First-principles data

DFT (r2SCAN) predicts that Al2 Lu1 Si2 (space group P-3m1) (biaxially strained by +1.6% in the (0001) plane) (remark: without LO-TO splitting) has a top zone-centre optical mode of 367 cm-1.
hybrid DFT (HSE06) gives a H interstitial (H$_{\mathrm{i}}$) in cubic zinc sulfide a metastable (+1/0) CTL above the VBM of 2.72 eV, a metastable (+1/0) CTL below the CBM of 0.65 eV, a metastable (0/-1) CTL above the VBM of 1.68 eV and a metastable (0/-1) CTL below the CBM of 1.69 eV.
r2SCAN+rVV10 predicts that C$_5$H$_9$N$_3$O$_2$ (space group P2$_1$/c) has a splitting of the top two valence bands of 0.00 eV.
DFT (r2SCAN) gives Mo1 O6 W1 (space group P-1) a static relative permittivity of 27.1.
DFT (r2SCAN) predicts that tetragonal yttrium pyrogermanate (remark: without LO-TO splitting) has a top zone-centre optical mode of 887 cm-1.
r2SCAN+rVV10 gives Cd3 S2 Se1 (space group Fdd2) a modulus of rigidity of 15.5 GPa, a Young's modulus of 42.8 GPa, a negative ratio of transverse to axial strain of 0.38, a density ρ of 5.09 g/cm3, a B of 59.8 GPa and an elastic anisotropy index Aᵁ of 1.4.
DD-r2SCANH gives C$_2$H$_6$Hg (space group P2$_1$/c) (under 2 GPa pressure) a theoretical band gap E$_g$ of 6.50 eV.
r2SCAN with HSE06 band edges gives Ti-site Cr (CrTi) in potassium metatitanate (K$_2$TiO$_3$) (space group Cmcm) a ZPL energy for electron capture by the +1 charge state of 2.63 eV, a Franck-Condon shift d$_{FC}$ for capture of an electron by a center of charge +1 of 1.18 eV, an average phonon energy for electron capture in charge state +1 of 78 meV, a S (Huang–Rhys, lower bound) for e⁻ capture at q = +1 of 15.1, a classical nonradiative multiphonon (NMP) barrier for electron capture in charge state +1 of 0.44 eV and a peak emission energy E$_{em}$ for electron capture at charge +1 (if radiative) of 1.45 eV.
hybrid DFT (HSE06) predicts that Cd5Te4S (space group R3m) (carriers: both) has a HSE06 minimum same-k energy spacing from the lowest conduction band to the next near the conduction band minimum (up to 5 eV) of 1.08 eV, a minimum effective mass of holes over all directions at the HSE06 level of 0.24 m_0, a largest eigenvalue of the HSE06 hole effective mass tensor of 24.96 m_0, an assured m*$_{DOS}$,h (HSE06) of 0.50 m_0, a p-type Fermi surface complexity factor calculated with the HSE06 hybrid functional of 1.7 and an assured N$_v$*K* for holes (HSE06) of 1.7.
DFT (r2SCAN) predicts that Ag2 O5 Si2 (space group Pbcn) has a band-gap shift per unit pressure of 18.5 meV/GPa, a theoretical band-gap deformation potential dE_g/d ln V of -1.05 eV and a B of 56.8 GPa.
r2SCAN+rVV10 predicts that the (111) surface of RhCuGa2 (space group Cmme) has an electron work function of 4.55 eV.
DFT (r2SCAN) gives N2 S1 Sc4 Sn1 (space group P-6m2) a real part of the dielectric function at 633 nm of 1.4 and an imaginary relative permittivity (2nk) at 633 nm of 11.